Calculations on CrPd6Cu (#123) with DFT (r2SCAN) yield a density of electronic states at ε_F of 1.24 per eV per atom.
With DFT (r2SCAN), we obtain for La2NiRh3Sn4 (#115) a density of electronic states at ε_F of 0.69 per eV per atom.
With DFT (r2SCAN), we obtain for YPdP (P63/mmc) a density of electronic states at ε_F of 0.27 per eV per atom.
Calculations on Li4Tl3Pb (#139) with DFT (r2SCAN) yield a density of electronic states at ε_F of 0.30 per eV per atom.
With DFT (r2SCAN), we obtain for Y5Ru2Sn (#140) a density of electronic states at ε_F of 0.77 per eV per atom.
Calculations on Pd12Pt3Ag (#123) with DFT (r2SCAN) yield a density of electronic states at ε_F of 1.31 per eV per atom.
Calculations on Mn2Ni9Ga (#123) with DFT (r2SCAN) yield a density of electronic states at ε_F of 0.52 per eV per atom.
Calculations on Ti2Fe3Ir (#194) with DFT (r2SCAN) yield a density of electronic states at ε_F of 0.91 per eV per atom.
With DFT (r2SCAN), we obtain for AgIn3 (#166) a density of electronic states at ε_F of 0.34 per eV per atom.
With DFT (r2SCAN), we obtain for Zr2Cu3Zn (#194) a density of electronic states at ε_F of 0.81 per eV per atom.
Calculations on Tl2AgSn3S8 (#160) with r2SCAN+rVV10 yield a density of electronic states at ε_F of 0.28 per eV per atom.
With DFT (r2SCAN), we obtain for Sc2CoNi (#225) a density of electronic states at ε_F of 0.35 per eV per atom.
With DFT (r2SCAN), we obtain for ScTa2Ru3 (P4/mmm) a density of electronic states at ε_F of 0.43 per eV per atom.
With r2SCAN+rVV10, we obtain for CsNp2Se6 (#12) a density of electronic states at ε_F of 0.35 per eV per atom.
Calculations on Na2TaVSe4 (#187) with DFT (r2SCAN) yield a density of electronic states at ε_F of 0.17 per eV per atom.
Calculations on VNiPd2As2 (#26) with DFT (r2SCAN) yield a density of electronic states at ε_F of 0.38 per eV per atom.
With DFT (r2SCAN), we obtain for Pd4Cu3Zn2 (#164) a density of electronic states at ε_F of 0.31 per eV per atom.
Calculations on FePd5Cu2 (Fmm2) with DFT (r2SCAN) yield a density of electronic states at ε_F of 0.55 per eV per atom.
Calculations on BaGa2 (Imma) with DFT (r2SCAN) yield a density of electronic states at ε_F of 0.15 per eV per atom.
With DFT (r2SCAN), we obtain for NbNi5Zn2 (#139) a density of electronic states at ε_F of 0.34 per eV per atom.
With DFT (r2SCAN), we obtain for Ni6GaAl5 (Cmmm) a density of electronic states at ε_F of 0.39 per eV per atom.
With DFT (r2SCAN), we obtain for CrPt4CuGa2 (#123) a density of electronic states at ε_F of 0.43 per eV per atom.
Calculations on PtInGe (P4/nmm) with DFT (r2SCAN) yield a density of electronic states at ε_F of 0.33 per eV per atom.
Calculations on YZn2Ga3 (#2) with DFT (r2SCAN) yield a density of electronic states at ε_F of 0.26 per eV per atom.
Calculations on MgTi8S16 (#164) with r2SCAN+rVV10 yield a density of electronic states at ε_F of 0.43 per eV per atom.
Calculations on Sr4ZnIr3O12 (P-1) with DFT (r2SCAN) yield a density of electronic states at ε_F of 0.15 per eV per atom.
With DFT (r2SCAN), we obtain for SrRhCuSi2 (I-4m2) a density of electronic states at ε_F of 0.55 per eV per atom.
Calculations on Sc5AsS5 (#12) with DFT (r2SCAN) yield a density of electronic states at ε_F of 0.31 per eV per atom.
With DFT (r2SCAN), we obtain for Ba2Al7Sn (#115) a density of electronic states at ε_F of 0.22 per eV per atom.
Calculations on SrPd2Ag (#166) with DFT (r2SCAN) yield a density of electronic states at ε_F of 0.30 per eV per atom.